Computed values

## ordered Na0.5K0.5Cl (space group #166), lattice parameters set to NaAgCl2 values
HSE06@PBE results
theoretical band gap: 6.89 eV